Calculations on TiNb5C5 (C2/m) with r2SCAN meta-GGA yield an average Bader charge of Ti of 1.78 e, an average Bader charge of Nb of 1.51 e and an average Bader charge of C of -1.87 e.
With r2SCAN meta-GGA, we obtain for Fe3Co4Al (P4/mmm) a total magnetic moment per atom of 1.9 μB/atom.
Calculations on BaV2F12 (C2) with r²SCAN+rVV10 yield an absolute value of eQV_zz/h at the vanadium nucleus of 0.930 MHz and a max. NQR freq. (V) of 0.184 MHz.
Calculations on RaPd2S4 (P21/m) with r2SCAN meta-GGA yield a radium electric field gradient (V_zz) of -6.60 ×10²¹ V/m² and a η of the EFG at Ra of 0.47.
With r2SCAN meta-GGA, we obtain for ordered In0.25Ga0.75N (Cm) an ε_s of 11.
Calculations on a (100)-oriented surface of BaAgSb (I41md) (film thickness 9.4 Å) with HSE06 hybrid DFT (remark: doubtful: it includes the strain energy of another functional's geometry) yield a specific surface energy of 0.7 J/m2.
With r²SCAN+D3(BJ), we obtain for a sheet of GeRhTe3 (R-3) (1 layer) a cleavage energy E_cl of 0.4 J/m2.
Calculations on interstitial carbon (C_i) diffusion in ordered ferroelectric Hf0.5Zr0.5O2 (q=+4) with r2SCAN meta-GGA (remark: this method missed its lab check) yield a ΔE_m ([1 0 0] direction) of 0.98 eV.
Calculations on valence-band holes in Ag2GeSe2S (Cmc21) with HSE06 + SOC yield a thermoelectric power (TEP) at 300 K with doping of 1e+18 per cubic centimetre of 517 μV/K, a thermoelectric power (TEP) at 300 K with doping of 1e+19 per cubic centimetre of 320 μV/K, a thermoelectric power (TEP) at 300 K with doping of 1e+20 per cubic centimetre of 138 μV/K and a thermoelectric power (TEP) at 300 K with doping of 1e+21 per cubic centimetre of 48 μV/K.
Calculations on Cu2In2Te3S (C2) with strained cells' levels (r²SCAN, without spin-orbit coupling) yield an electron deformation potential of 5.3 eV.
Calculations on HfFe2Al5 (I4/mmm) with r2SCAN meta-GGA yield a d ln M/d ln V of 0.92 and a bulk modulus under hydrostatic loading of 124 GPa.
With r²SCANh, we obtain for Zn2SiO4 (I-42d) an E_f of -2.3 eV/atom. Measurements on Zn2SiO4 (R-3) find a formation enthalpy of -1643.1 kJ/mol (298 K).
With HSE06 hybrid DFT, we obtain for magnesium hexafluorostannate (MgSnF6) (R-3) a calculated minimum vertical gap between the valence and conduction bands of 7.80 eV and a calculated fundamental gap including spin–orbit effects of 7.79 eV.
Calculations on ScGe3O6H3 (R3m) (at 1.5 GPa) with DFT (PBEsol) yield a m_e* of 0.74 m_0.
Calculations on YRhPdAu (Pmmm) with r2SCAN meta-GGA yield a NN Pd–Au separation of 2.86 Å and a NN Y–Rh separation of 2.86 Å.
With r²SCAN with HSE06 band edges, we obtain for a native lanthanum interstitial (La_i) in LaSb3O9 (Cmcm) (in the growth regime where the defect forms most readily) (remark: further charges may be stable) a ΔH_f (E_F = E_VBM + E_g/2) of 0.20 eV.
Calculations on amorphous La65Si35 oxide with r²SCAN with HSE06's shift (remark: a learned potential made the glass) yield a calculated Tauc bandgap E_g of 5.814 eV and a n(633 nm) of 1.884.
With HSE06 hybrid DFT, we obtain for ZnLaSn (I4/mmm) (remark: doubtful: it includes the strain energy of another functional's geometry) an E_f of -0.6 eV/atom.
Calculations on magnesium metaborate (MgB2O4) (Pccn) with r2SCAN meta-GGA yield a compression modulus of 134 GPa.
With r2SCAN meta-GGA, we obtain for Cs2PbF2Cl2 (I4/mmm) an average volume per atom of 30 Å^3/atom.
With r²SCAN+U, we obtain for ZnV4(PO4)6 (P-1) a modulus of elasticity in shear of 62.5 GPa, a Young's modulus of elasticity of 157 GPa, a Poisson's ratio of 0.25, a D_calc of 3.47 g/cm³, a bulk modulus under hydrostatic loading of 98.6 GPa and an A^U of 0.71.
With r²SCAN + SOC, we obtain for BaAg2SnSe2S2 (C2) (remark: The undoped crystal's own electrons and holes change the coefficient by 10 μV/K or more up to 10¹⁸ per cm³ at 900 K, and the second set's often at heavier doping and lower temperature too. Those values hang on the gap, and on giving electrons and holes the same relaxation time. r2SCAN usually makes a gap too narrow. HSE06 gives these bands a gap of 1.14 eV) an intrinsic thermopower along the most conductive direction at 300 K of -281 μV/K, an intrinsic thermopower along the most conductive direction at 600 K of -148 μV/K, an intrinsic thermopower along the most conductive direction at 900 K of -79 μV/K, a Seebeck coeff. (intrinsic, 2nd most conductive direction, 300 K) of -71 μV/K, a Seebeck coeff. (intrinsic, 2nd most conductive direction, 600 K) of -7 μV/K and a Seebeck coeff. (intrinsic, 2nd most conductive direction, 900 K) of 37 μV/K.
Calculations on interstitial hydrogen (H_i) in Sr2GaGeN (P21/m) with HSE06 hybrid DFT (remark: further charges may be stable) yield a transition level (+1/−1) above E_v of 0.47 eV and a transition level (+1/−1) below E_c of 0.03 eV.
With r²SCAN with hybrid band edges, we obtain for a film of Ta0.7Si0.3O2.01N0.22 on gallium nitride (remark: a learned potential made the glass; this method failed a lab check: barrier for electrons) a conduction-band offset ΔE_c (Ta0.7Si0.3O2.01N0.22 relative to GaN) of 1.617 eV.